Calculated properties

* InGa15Mo8O48 (Fmm2): r2SCANh total spin moment 0.00 μB/formula unit
* KNiSe₂ (R3̄m): r²SCAN (remark: the magnetic order is undecided) net moment per formula unit 0.00 μB
* Mn2Fe2PbO8 (P21/c): PBE+U (remark: another spin order may be lower) magnetic moment per formula unit 2.00 μB
* Ir₂Co₃ (C2/m): GGA-PBEsol (remark: doubtful) total spin moment 4.94 μB per formula unit
* CoNi (C2/m): mBEEF net magnetic moment 2.54 μB per formula unit
* Cs₃U₃SnSe₈ (R3̄m): r2SCAN+rVV10 total magnetic moment 7.00 μB/formula unit
* EuNiSi₂ (Cmcm): GGA-PBEsol (remark: not the ground state) magnetic moment 6.71 μB/formula unit
* Mg2NiH4 (Imm2): r²SCAN magnetic moment per formula unit 0.00 μB
* C4H14N2O10Te2V2 (P21/c): r2SCAN+U+rVV10 total spin moment 0.00 μB/formula unit
* TaWCo₆ (P6̄m2): r²SCAN (remark: the magnetic order is undecided) net magnetic moment 0.00 μB/formula unit
* ScPt (Cmcm): r²SCAN magnetic moment 0.00 μB/formula unit
* Fe₂NiPt (P4/mmm): LDA magnetic moment 6.34 μB/formula unit